Calculated properties

Calculations on SnNbF6 (space group C2/m) with r2SCAN meta-GGA yield a Nb atomic magnetic moment μ(Nb) of 0.49 μ_B.
With r2SCAN meta-GGA, we obtain for RhPd8Au2 (space group C2/m) a Rh atomic magnetic moment μ(Rh) of 1.32 μ_B and an Au atomic magnetic moment μ(Au) of 0.09 μ_B.